Computed values

## cubic Ba2 Ir1 O6 Sn1 in Fm3̄m
Meep, on r2SCAN results
wire-grid extinction ratio at 248 nm: 12.8 dB
wire-grid transmittance at 248 nm: 64 %

## orthorhombic Ga9 La3 Mg2 in Immm
Meep, on r2SCAN results
wire-grid extinction ratio at 248 nm: 23.0 dB
wire-grid transmittance at 248 nm: 52 %